Crystal & Symmetry & Functional & Result \\
\hline
Hf₄C₃ & R3̄m, rhombohedral & r2SCAN meta-GGA & unit-cell volume (hexagonal axes, 21 atoms) 298.6 Å³ \\
ZnGe2B12 & Pnma & r2SCAN+rVV10 & unit-cell volume (Z = 4) 571.8 Å³ \\
Cd₄Se₃Te & P3m1, trigonal & GGA-PBE & cell volume 248.8 Å³; number of atoms in the cell 8 \\
Mg₃P₂ & P3̄m1, trigonal & GGA-PBEsol & unit-cell volume (Z = 1) 96.02 Å³ \\
YInBN₃ & I4mm, tetragonal & PET-OMat-S (machine-learned potential) & unit cell volume 158.0 Å³; number of formula units Z 2 \\
magnetoplumbite-type BaFe₁₂O₁₉ & - & r2SCAN meta-GGA & volume of the conventional unit cell 689.3 Å³; number of formula units Z 2 \\
Ga₈Ge & I4/mmm, tetragonal & r2SCAN meta-GGA & cell volume (18 atoms) 324.4 Å³ \\
brannerite-type MgV₂O₆ & - & rVV10 & unit cell volume 207.7 Å³; number of atoms in the cell 18 \\
InSbO₄ & P3₁21, trigonal & GGA-PBEsol & cell volume V (18 atoms) 298.6 Å³ \\
WSSe & R3m, rhombohedral & HSE06+D3(BJ) & cell volume (hexagonal axes, Z = 3) 159.2 Å³ \\
TiVC₂ & P6̄m2, hexagonal & DFT-LDA & unit cell volume (Z = 1) 43.23 Å³ \\
Cs₂SnBr₃ClI₂ & Fmm2, orthorhombic & r2SCAN+D3(BJ)-ATM+SOC & unit-cell volume 1374 Å³; number of atoms in the cell 36 \\